Computed values

Within DFT-HSE06, triclinic C₁₆H₁₉NO₂S in P1̄ is found to have a calculated E_g of 4.34 eV. Hg2VF8 in C2/m was studied in DFT-HSE06, where its calculated E_g equals 3.38 eV. KCN in Pnma was studied in evGW0@r²SCAN, where its calculated E_g equals 9.68 eV. Within DFT-r2SCAN, orthorhombic Ba₂Sn₂Bi in Cmmm is found to have a calculated E_g of 0.00 eV.